r2SCAN meta-GGA predicts that SrLaSn2 (Pmc2_1) has an average Bader volume of Sr of 21.6 Å3, an average Bader volume of La of 28.7 Å3 and an average Bader volume of Sn of 41.2 Å3.
r2SCAN meta-GGA predicts that Ca4Ti3SnSi4O20 (P-1) has an average Bader volume of Ca of 12.0 Å3, an average Bader volume of Ti of 6.8 Å3, an average Bader volume of Sn of 9.4 Å3, an average Bader volume of Si of 2.8 Å3 and an average Bader volume of O of 14.3 Å3.
r2SCAN+rVV10 gives K2AgRhCl6 (P-3m1) an average Bader volume of K of 21.8 Å3, an average Bader volume of Ag of 20.2 Å3, an average Bader volume of Rh of 13.0 Å3 and an average Bader volume of Cl of 28.7 Å3.
r2SCAN meta-GGA gives Zr4NiSi (P4/mcc) an average Bader volume of Zr of 18.4 Å3, an average Bader volume of Ni of 18.8 Å3 and an average Bader volume of Si of 21.5 Å3.
r2SCAN+U+rVV10 predicts that CsCoFe2Cl8 (P-1) has an average Bader volume of Cs of 38.1 Å3, an average Bader volume of Co of 10.5 Å3, an average Bader volume of Fe of 12.2 Å3 and an average Bader volume of Cl of 30.5 Å3.
r2SCAN meta-GGA gives Sc2Co4Ga3 (C2/m) an average Bader volume of Sc of 10.0 Å3, an average Bader volume of Co of 14.7 Å3 and an average Bader volume of Ga of 15.4 Å3.
r2SCAN meta-GGA gives ordered ZrGe0.5Si0.5 (P2_1/m) an average Bader volume of Zr of 15.3 Å3, an average Bader volume of Ge of 21.7 Å3 and an average Bader volume of Si of 20.6 Å3.
r2SCAN meta-GGA predicts that Mg15Bi (P-6m2) has an average Bader volume of Mg of 17.4 Å3 and an average Bader volume of Bi of 52.2 Å3.
r2SCAN meta-GGA predicts that PbAuO2 (P-1) has an average Bader volume of Pb of 22.7 Å3, an average Bader volume of Au of 22.3 Å3 and an average Bader volume of O of 12.2 Å3.
r2SCAN+rVV10 gives BaMgTe2 (Pnma) an average Bader volume of Ba of 29.1 Å3, an average Bader volume of Mg of 7.4 Å3 and an average Bader volume of Te of 51.2 Å3.
r2SCAN meta-GGA gives CsHSO4 (P2_1/c) an average Bader volume of Cs of 36.1 Å3, an average Bader volume of H of 1.3 Å3, an average Bader volume of S of 3.8 Å3 and an average Bader volume of O of 18.0 Å3.
r2SCAN meta-GGA gives Cs3K2YF9 (P-3m1) an average Bader volume of Cs of 38.4 Å3, an average Bader volume of K of 17.7 Å3, an average Bader volume of Y of 12.1 Å3 and an average Bader volume of F of 18.5 Å3.
r2SCAN+U gives YAcFe2O6 (Cm) an average Bader volume of Y of 13.0 Å3, an average Bader volume of Fe of 7.3 Å3, an average Bader volume of Ac of 19.5 Å3 and an average Bader volume of O of 12.3 Å3.
r2SCAN meta-GGA gives ErCo3P2 (Pmmn) an average Bader volume of Er of 13.5 Å3, an average Bader volume of Co of 11.1 Å3 and an average Bader volume of P of 14.8 Å3.
r2SCAN meta-GGA gives ScHfGa3 (Cmcm) an average Bader volume of Sc of 12.0 Å3, an average Bader volume of Hf of 16.7 Å3 and an average Bader volume of Ga of 20.1 Å3.
r2SCAN+U predicts that Na2CaPuF8 (I-4m2) has an average Bader volume of Na of 8.0 Å3, an average Bader volume of Ca of 11.4 Å3, an average Bader volume of Pu of 15.2 Å3 and an average Bader volume of F of 14.7 Å3.
r2SCAN meta-GGA predicts that ScMg3Co8 (P3m1) has an average Bader volume of Sc of 10.7 Å3, an average Bader volume of Mg of 5.6 Å3 and an average Bader volume of Co of 16.6 Å3.
r2SCAN meta-GGA gives Y6NiCu2 (Immm) an average Bader volume of Y of 22.0 Å3, an average Bader volume of Ni of 36.0 Å3 and an average Bader volume of Cu of 27.0 Å3.
r2SCAN meta-GGA gives La6Ru2RhPt (R3) an average Bader volume of La of 27.8 Å3, an average Bader volume of Ru of 31.8 Å3, an average Bader volume of Rh of 31.0 Å3 and an average Bader volume of Pt of 33.5 Å3.
r2SCAN meta-GGA predicts that La2MnIr3 (R-3m) has an average Bader volume of La of 19.2 Å3, an average Bader volume of Mn of 12.0 Å3 and an average Bader volume of Ir of 21.4 Å3.
r2SCAN+rVV10 gives C8H8O3 (Cc) an average Bader volume of C of 9.6 Å3, an average Bader volume of H of 5.6 Å3 and an average Bader volume of O of 16.3 Å3.
r2SCAN meta-GGA predicts that NbIr6Al5 (Immm) has an average Bader volume of Nb of 11.2 Å3, an average Bader volume of Ir of 22.5 Å3 and an average Bader volume of Al of 4.5 Å3.
r2SCAN meta-GGA predicts that Sc5In3 (P6_3/mcm) has an average Bader volume of Sc of 15.1 Å3 and an average Bader volume of In of 38.5 Å3.
r2SCAN meta-GGA gives LaY2Cu4Ga2 (C2/m) an average Bader volume of La of 23.9 Å3, an average Bader volume of Y of 17.0 Å3, an average Bader volume of Cu of 18.4 Å3 and an average Bader volume of Ga of 21.8 Å3.
r2SCAN+rVV10 gives C14H11BrClNO (P-1) an average Bader volume of C of 9.8 Å3, an average Bader volume of H of 6.3 Å3, an average Bader volume of O of 16.5 Å3, an average Bader volume of N of 14.1 Å3, an average Bader volume of Br of 38.0 Å3 and an average Bader volume of Cl of 30.4 Å3.
r2SCAN meta-GGA predicts that Pd7AuSe2 (I4/mmm) has an average Bader volume of Pd of 16.7 Å3, an average Bader volume of Au of 17.8 Å3 and an average Bader volume of Se of 16.6 Å3.
r2SCAN+U gives CuPtO2 (Pmmm) an average Bader volume of Cu of 11.5 Å3, an average Bader volume of Pt of 16.2 Å3 and an average Bader volume of O of 10.0 Å3.
r2SCAN meta-GGA predicts that TaNb2Ru5B2 (P4/mbm) has an average Bader volume of Ta of 12.5 Å3, an average Bader volume of Nb of 13.1 Å3, an average Bader volume of Ru of 15.9 Å3 and an average Bader volume of B of 7.3 Å3.
r2SCAN meta-GGA gives Sr4ZnIr3O12 (P-1) an average Bader volume of Sr of 15.4 Å3, an average Bader volume of Zn of 8.0 Å3, an average Bader volume of Ir of 11.6 Å3 and an average Bader volume of O of 11.8 Å3.
r2SCAN meta-GGA predicts that FePd6Bi (Fm-3m) has an average Bader volume of Fe of 12.0 Å3, an average Bader volume of Pd of 16.2 Å3 and an average Bader volume of Bi of 17.1 Å3.
r2SCAN meta-GGA gives LiN3 (C2/m) an average Bader volume of Li of 3.3 Å3 and an average Bader volume of N of 13.2 Å3.
r2SCAN meta-GGA predicts that K2RhO3 (P6_3/mcm) has an average Bader volume of K of 16.8 Å3, an average Bader volume of Rh of 12.3 Å3 and an average Bader volume of O of 13.6 Å3.